First-principles data

## Cr4BC in I422
SevenNet-l3i5 (machine-learned potential) results
mixing energy relative to Cr2B and Cr2C in the I4/mcm structure: 0.059 meV per atom